Computed values

crystal & symmetry & functional & result \\
\hline
C6S4I4 & P-1 & r²SCAN+rVV10 & avg. Bader charge (C) -0.33 e; avg. Bader charge (S) 0.27 e; avg. Bader charge (I) 0.22 e \\
SrIrSi3 & I4mm & r2SCAN & avg. Bader charge (Sr) 1.36 e; avg. Bader charge (Ir) -2.08 e; avg. Bader charge (Si) 0.24 e \\
C12H14Cu3I3N4S & P-1 & r²SCAN+rVV10 & avg. Bader charge (Cu) 0.47 e; avg. Bader charge (C) 0.34 e; avg. Bader charge (N) -1.29 e; avg. Bader charge (H) 0.07 e; avg. Bader charge (S) 0.01 e; avg. Bader charge (I) -0.45 e \\
Y2Rh3Ge & R-3m & r2SCAN & avg. Bader charge (Y) 1.61 e; avg. Bader charge (Rh) -1.01 e; avg. Bader charge (Ge) -0.18 e \\
SrAl2As2 & P2/m & r2SCAN & avg. Bader charge (Sr) 1.44 e; avg. Bader charge (As) -2.09 e \\
BaAgAl & C2/m & r2SCAN & avg. Bader charge (Ba) 1.17 e; avg. Bader charge (Ag) -1.18 e; avg. Bader charge (Al) 0.01 e \\
Sr2PtSn3 & Cm & r2SCAN & avg. Bader charge (Sr) 1.35 e; avg. Bader charge (Pt) -1.49 e; avg. Bader charge (Sn) -0.40 e \\
Co2SnAs & P21/c & r2SCAN & avg. Bader charge (Co) -0.07 e; avg. Bader charge (Sn) 0.41 e; avg. Bader charge (As) -0.27 e \\
Cs2KTlCl4 & P2/m & r²SCAN+rVV10 & avg. Bader charge (Cs) 0.85 e; avg. Bader charge (K) 0.86 e; avg. Bader charge (Tl) 0.72 e; avg. Bader charge (Cl) -0.82 e \\
LaYS2 & R3m & r2SCAN & avg. Bader charge (La) 1.32 e; avg. Bader charge (Y) 1.81 e; avg. Bader charge (S) -1.56 e \\
Sr2CaMg2 & P4/mbm & r2SCAN & avg. Bader charge (Sr) 1.18 e; avg. Bader charge (Ca) 0.77 e; avg. Bader charge (Mg) -1.56 e \\
Fr2Ag2ZrTe4 & C222 & r²SCAN+rVV10 & avg. Bader charge (Fr) 0.78 e; avg. Bader charge (Ag) 0.04 e; avg. Bader charge (Zr) 1.68 e; avg. Bader charge (Te) -0.83 e \\